DFT results

Al₄AmGd₃O₁₂ (space group Pm) by r²SCAN -> sizes of spin moments (with spin-orbit coupling, Gd) 6.84 μB, sizes of spin moments (with spin-orbit coupling, Am) 5.26 μB, net spin moment (with spin-orbit coupling) 1.14 μB per formula unit
PaSnI6 (space group C2/m) by r2SCAN+rVV10 -> sizes of spin moments (with spin-orbit coupling, Pa) 0.96 μB
SrPdIrO6 (space group P-31c) by r²SCAN -> sizes of spin moments (with spin-orbit coupling, Ir) 0.98 μB, sizes of spin moments (with spin-orbit coupling, O) 0.19 μB
Fe₃NiO₂₄P₆Sn₂ (space group R3) by r2SCAN+U -> sizes of spin moments (with spin-orbit coupling, Ni) 1.72 μB, net spin moment (with spin-orbit coupling) 2.00 μB per formula unit
Cr₄MnTa₅ (space group P4/mmm) by r²SCAN -> sizes of spin moments (with spin-orbit coupling, Cr) 0.99 μB
F₈Pb₂U (space group I4/mmm) by r2SCAN+U -> sizes of spin moments (with spin-orbit coupling, U) 1.63 μB, net spin moment (with spin-orbit coupling) 1.91 μB per formula unit
Cl₂Ga₂I₆Mn (space group C2/m) by r2SCAN+U+rVV10 -> sizes of spin moments (with spin-orbit coupling, Mn) 4.51 μB
MnPd₃Sn (space group C2/c) by r²SCAN -> sizes of spin moments (with spin-orbit coupling, Mn) 4.16 μB
BaScOsO6 (space group P312) by r²SCAN -> sizes of spin moments (with spin-orbit coupling, Os) 0.40 μB, net spin moment (with spin-orbit coupling) 0.89 μB per formula unit
FePd8Pt2 (space group C2/m) by r²SCAN -> sizes of spin moments (with spin-orbit coupling, Fe) 3.61 μB, sizes of spin moments (with spin-orbit coupling, Pd) 0.30 μB, sizes of spin moments (with spin-orbit coupling, Pt) 0.26 μB, net spin moment (with spin-orbit coupling) 6.29 μB per formula unit
Br₆Mn₂Tl (space group P3̄1m) by r2SCAN+U+rVV10 -> sizes of spin moments (with spin-orbit coupling, Mn) 4.48 μB
NpPu₂Rb₃S₆ (space group C2/m) by r2SCAN+rVV10 -> sizes of spin moments (with spin-orbit coupling, Np) 3.48 μB, sizes of spin moments (with spin-orbit coupling, Pu) 4.60 μB, net spin moment (with spin-orbit coupling) 13.58 μB per formula unit
AlCoGaIr (space group F4̄3m) by r²SCAN -> sizes of spin moments (with spin-orbit coupling, Co) 1.07 μB
MnO₈Sb₂Ti (space group Cmmm) by r2SCAN+U -> sizes of spin moments (with spin-orbit coupling, Mn) 4.19 μB
O₈P₂PaRa (space group C2/c) by r²SCAN -> sizes of spin moments (with spin-orbit coupling, Pa) 0.76 μB
O₆PtSbSr (space group P312) by r²SCAN -> sizes of spin moments (with spin-orbit coupling, Pt) 0.25 μB, net spin moment (with spin-orbit coupling) 0.80 μB per formula unit
Au₂Fe (space group I4/mmm) by r²SCAN -> sizes of spin moments (with spin-orbit coupling, Fe) 3.28 μB
Pd6AgAu (space group P4/mmm) by r²SCAN -> sizes of spin moments (with spin-orbit coupling, Pd) 0.20 μB, net spin moment (with spin-orbit coupling) 1.18 μB per formula unit
TlCu2TcCl8 (space group P-1) by r2SCAN+rVV10 -> sizes of spin moments (with spin-orbit coupling, Cu) 0.33 μB, sizes of spin moments (with spin-orbit coupling, Tc) 1.95 μB
Co₂MnNPt (space group P4/mmm) by r²SCAN -> sizes of spin moments (with spin-orbit coupling, Mn) 3.19 μB, sizes of spin moments (with spin-orbit coupling, Co) 1.69 μB, sizes of spin moments (with spin-orbit coupling, Pt) 0.34 μB, net spin moment (with spin-orbit coupling) 7.33 μB per formula unit
Cd₄CoPo₅ (space group I4̄) by r2SCAN+rVV10 -> sizes of spin moments (with spin-orbit coupling, Co) 2.27 μB
Cl₈Co₂RbSn (space group R3̄) by r2SCAN+U+rVV10 -> sizes of spin moments (with spin-orbit coupling, Co) 2.52 μB, sizes of spin moments (with spin-orbit coupling, Sn) 0.23 μB, net spin moment (with spin-orbit coupling) 5.00 μB per formula unit
Br₃CoFr (space group P6₃/mmc) by r2SCAN+U+rVV10 -> sizes of spin moments (with spin-orbit coupling, Co) 2.66 μB
Ca3EuSb2O (space group I4mm) by r2SCAN+rVV10 -> sizes of spin moments (with spin-orbit coupling, Eu) 6.79 μB, net spin moment (with spin-orbit coupling) 6.97 μB per formula unit